DFT results

r2SCAN+rVV10 gives 3R-AgFeO2 a total spin moment of 0.00 μB per formula unit.

r2SCAN+U predicts that monoclinic KVO2 in #12 has a total spin moment of 0.00 μB per formula unit.

r2SCAN meta-GGA predicts that NbCrSe2 in P-6m2 (remark: not the ground state) has a total spin moment of 4.35 μB per formula unit.

HSE06 hybrid DFT gives Ba2RuTlO6 in Fm-3m (remark: not the ground state) a magnetic moment of 3.0 μB per formula unit.